First-principles data

1. BaMgO$_2$ (P3$_1$21): r2SCAN volume 17.0 Å3/atom
2. Br$_6$NpPb (C2/m): HSE06 calculated smallest direct band-gap energy E$_g$,dir 2.49 eV